DFT (r2SCAN) run on Ca2O8SrV2 (#148), temp. 300 K finished: cubic anharmonicity of the forces at classical thermal amplitudes as a percentage of the harmonic term = 15, Γ_4ph as a percentage of Γ_total for heat-carrying phonons = 28, off-diagonal contribution to lattice thermal conductivity in percent = 32